According to r²SCAN, RhIr2Sn3 (Amm2) has a calculated density of 11.83 g/cc, an energy relative to competing phases of 8 meV atom⁻¹, an atomisation energy per atom of 5.24 eV atom⁻¹ and a DOS(E_F) of 0.20 per eV per atom.

According to r²SCAN, YFe2N2 (P-3m1) has a calculated density of 6.38 g/cc, an energy relative to competing phases of 231 meV atom⁻¹, an atomisation energy per atom of 5.22 eV atom⁻¹ and a DOS(E_F) of 0.18 per eV per atom.

At the r²SCAN level, Na2CdSnTe4 (I-42m, No. 121) shows a calculated density of 5.16 g/cc and an energy relative to competing phases of 20 meV atom⁻¹.

At the GGA-PBE level, RhPd5Pt2 (I4/mmm, No. 139) shows a calculated density of 14.01 g/cc, an energy relative to competing phases of 24 meV atom⁻¹, an atomisation energy per atom of 4.42 eV atom⁻¹ and a DOS(E_F) of 2.02 per eV per atom.

At the GGA-PBE level, MgBe4BN2 (R-3m) shows a calculated density of 2.64 g/cc, an energy relative to competing phases of 132 meV atom⁻¹, an atomisation energy per atom of 4.71 eV atom⁻¹ and a DOS(E_F) of 0.10 per eV per atom.

At the r²SCAN level, MnTa4N5 (Cmcm, No. 63) shows a calculated density of 13.38 g/cc, an energy relative to competing phases of 43 meV atom⁻¹, an atomisation energy per atom of 7.08 eV atom⁻¹ and a DOS(E_F) of 0.08 per eV per atom.

At the r²SCAN level, NaRe2O6 (Fm-3m, No. 225) shows a calculated density of 7.48 g/cc, an atomisation energy per atom of 5.53 eV atom⁻¹ and a DOS(E_F) of 0.25 per eV per atom.

According to r²SCAN, CsSbF6 (R-3, No. 148) has a calculated density of 4.23 g/cc, an energy relative to competing phases of -99 meV atom⁻¹ and an atomisation energy per atom of 3.86 eV atom⁻¹.

At the r²SCAN level, Fe5RhN4 (P-4m2, No. 115) shows a calculated density of 6.45 g/cc, an energy relative to competing phases of 119 meV atom⁻¹, an atomisation energy per atom of 4.84 eV atom⁻¹ and a DOS(E_F) of 0.52 per eV per atom.

At the r2SCAN+U level, Ni3MnO4 (Pmmm, No. 47) shows a calculated density of 6.39 g/cc and an energy relative to competing phases of 18 meV atom⁻¹.

At the r2SCAN+rVV10 level, Fr2GeTe5 (I4/mcm, No. 140) (nonmagnetic calculation) shows a calculated density of 5.95 g/cc.

At the r2SCAN+rVV10 level, As (R3) shows a calculated density of 5.55 g/cc, an energy relative to competing phases of 109 meV atom⁻¹, an atomisation energy per atom of 2.95 eV atom⁻¹ and a DOS(E_F) of 0.41 per eV per atom. Experiment gives As (R-3m) a cohesive energy of 290 kJ/mol (standard atomization enthalpy). Experiment gives As (α, R-3m) a density of 5.727 g/cm³ (293 K).

According to r²SCAN, Li3In3Sn2Si (Cc) has a calculated density of 4.96 g/cc, an energy relative to competing phases of 19 meV atom⁻¹ and an atomisation energy per atom of 2.83 eV atom⁻¹.

According to r²SCAN, NaCu2GeO4 (I-42m, No. 121) has a calculated density of 5.29 g/cc, an atomisation energy per atom of 4.33 eV atom⁻¹ and a DOS(E_F) of 0.23 per eV per atom.

At the r2SCAN+rVV10 level, Li2Mg2Pt (R-3m) shows a calculated density of 5.13 g/cc, an energy relative to competing phases of 45 meV atom⁻¹, an atomisation energy per atom of 3.05 eV atom⁻¹ and a DOS(E_F) of 0.35 per eV per atom.

According to r²SCAN, Hg3Nb3O9Se (I-42d) has a calculated density of 8.09 g/cc and an atomisation energy per atom of 5.06 eV atom⁻¹.

At the r²SCAN level, CaFe4Al8 (I4/mmm, No. 139) shows a calculated density of 4.13 g/cc, an energy relative to competing phases of -28 meV atom⁻¹, an atomisation energy per atom of 4.11 eV atom⁻¹ and a DOS(E_F) of 0.45 per eV per atom.

At the r²SCAN level, Ba7O2(O2)5 (Cmcm, No. 63) shows a calculated density of 5.58 g/cc, an energy relative to competing phases of 10 meV atom⁻¹ and an atomisation energy per atom of 4.76 eV atom⁻¹.

At the r2SCAN+U+rVV10 level, VTcBr6 (P-31m, No. 162) shows a calculated density of 4.46 g/cc.

According to r2SCAN+U+rVV10, KFe2F6 (P-31c, No. 163) has a calculated density of 3.18 g/cc and an energy relative to competing phases of 38 meV atom⁻¹.

According to r²SCAN, Ni6PtSb (P-6m2) has a calculated density of 11.37 g/cc, an energy relative to competing phases of 63 meV atom⁻¹, an atomisation energy per atom of 4.58 eV atom⁻¹ and a DOS(E_F) of 1.35 per eV per atom.

According to r2SCAN+rVV10, Tl2PtI4Cl2 (P42/mnm, No. 136) has a calculated density of 6.62 g/cc and an atomisation energy per atom of 2.76 eV atom⁻¹.

At the r2SCAN+rVV10 level, TlI7 (Pbam, No. 55) shows a calculated density of 5.54 g/cc and an atomisation energy per atom of 1.73 eV atom⁻¹.

According to r²SCAN, Ca2VO4 (Fd-3m, No. 227) has a calculated density of 3.51 g/cc, an energy relative to competing phases of 140 meV atom⁻¹ and an atomisation energy per atom of 5.83 eV atom⁻¹.